Simulation summary

crystal, symmetry, system, functional, remark, result
Cu2AlBSe4, No. 82, Cu_Al, r²SCAN with HSE06 band edges, -, number of unpaired electrons per defect of charge -1 1; number of unpaired electrons per defect of charge -2 0.00
YGaI, P-3m1, holes, r²SCAN with spin–orbit coupling, "The undoped crystal's own electrons and holes change the coefficient by 10 μV/K or more up to 10²¹ per cm³ at 300 K, up to 10²¹ at 600 K and up to 10²¹ at 900 K, and the second set's often at heavier doping and lower temperature too. Those values, of which some even have their sign reversed, hang on the overlap, and on giving electrons and holes the same relaxation time. r2SCAN can close a real gap. HSE06 gives these bands no gap", 600 K Seebeck coefficient when doped to 1e+18 carriers per cubic centimeter -66 uV/K; 600 K Seebeck coefficient when doped to 1e+19 carriers per cubic centimeter -66 uV/K; 600 K Seebeck coefficient when doped to 1e+20 carriers per cubic centimeter -66 uV/K; 600 K Seebeck coefficient when doped to 1e+21 carriers per cubic centimeter -9 uV/K
C48H20I4, No. 2, -, HSE06+D3(BJ), doubtful, harmonic average of the effective mass of holes over crystal directions 4.110 m0
YCd3, No. 225, -, r²SCAN, "metallic, and in good metals electrons carry most of the heat", "electronic thermal conductivity LσT at room temperature (Wiedemann–Franz) 50 W/m·K; bulk/shear modulus ratio 2.52; speed of longitudinal sound waves 3.59 km s⁻¹; transverse elastic wave velocity v_t 1.83 km s⁻¹; v_m 2.05 km s⁻¹; θ_D 215 K; κ_L,min 0.50 W/m·K"
Ti(0001) bonded to SrF2(110), -, -, r²SCAN+rVV10, this method failed a lab check: a work of adhesion's change between two substrates, work of separation 0.960 J m-2; W_ad (capped at 2γ_metal) 0.958 J m-2; Young–Dupré contact angle 127 degrees
Mo4Cr, No. 87, -, r²SCAN, -, mean atomic volume 15 Å³ per atom
ZnPuCl6, No. 162, -, r²SCAN+rVV10, -, occupied Cl 3p band center relative to the valence band maximum -1.83 eV
Sc2SbS, R-3m, -, GGA-PBEsol, -, N(E) within ~0.2 eV of E_F 0.476 states/eV per atom; mean Fermi velocity ⟨v_F⟩ 4.705 10⁵ m/s; arithmetic mean of the Voigt and Reuss shear moduli 50.16 GPa; polycrystalline Young's modulus (Hill) 126.3 GPa; C11 142.0 GPa; C12 43.26 GPa